First-principles data

We ran DFT-r2SCAN on BaMgSn (Pnma) and found that its rms displacement along one axis at 0 K (Ba) is 0.043 Å, its rms displacement along one axis at 0 K (Mg) is 0.065 Å and its rms displacement along one axis at 0 K (Sn) is 0.041 Å. When ZnCoO3 (C2/c) is calculated with r²SCAN+U, the rms displacement along one axis at 0 K (Zn) is 0.042 Å, the rms displacement along one axis at 0 K (Co) is 0.034 Å and the rms displacement along one axis at 0 K (O) is 0.053 Å. When Li2NbO3 (C2/m) is calculated with DFT-r2SCAN, the rms displacement along one axis at 0 K (Li) is 0.095 Å, the rms displacement along one axis at 0 K (Nb) is 0.032 Å and the rms displacement along one axis at 0 K (O) is 0.055 Å. When TlDyS2 (R-3m) is calculated with r²SCAN+rVV10, the rms displacement along one axis at 0 K (Tl) is 0.045 Å, the rms displacement along one axis at 0 K (Dy) is 0.035 Å and the rms displacement along one axis at 0 K (S) is 0.052 Å. When V6Si5 (Ibam) is calculated with DFT-r2SCAN, the rms displacement along one axis at 0 K (V) is 0.039 Å and the rms displacement along one axis at 0 K (Si) is 0.045 Å. When CaCu5-type SrCu5 is calculated with DFT-r2SCAN, the rms displacement along one axis at 0 K (Sr) is 0.043 Å and the rms displacement along one axis at 0 K (Cu) is 0.046 Å. We ran DFT-r2SCAN on CdBeS2 (Pmc21) and found that its rms displacement along one axis at 0 K (Cd) is 0.043 Å, its rms displacement along one axis at 0 K (Be) is 0.070 Å and its rms displacement along one axis at 0 K (S) is 0.049 Å. We ran DFT-r2SCAN on Tl2SeO4 (Pnma) and found that its rms displacement along one axis at 0 K (Tl) is 0.050 Å, its rms displacement along one axis at 0 K (Se) is 0.046 Å and its rms displacement along one axis at 0 K (O) is 0.086 Å. We ran r²SCAN+rVV10 on BiSbTe2S (R3m) and found that its rms displacement along one axis at 0 K (Bi) is 0.038 Å, its rms displacement along one axis at 0 K (Sb) is 0.045 Å, its rms displacement along one axis at 0 K (Te) is 0.041 Å and its rms displacement along one axis at 0 K (S) is 0.060 Å. We ran DFT-r2SCAN on LaAs2P3 (P21/m) and found that its rms displacement along one axis at 0 K (La) is 0.040 Å, its rms displacement along one axis at 0 K (As) is 0.047 Å and its rms displacement along one axis at 0 K (P) is 0.051 Å.